TiSTe [R-3m] was studied in r²SCAN+D3(BJ), where its lowest ω$_{opt}$(Γ) (< 0 if imaginary) equals 24.46 cm⁻¹.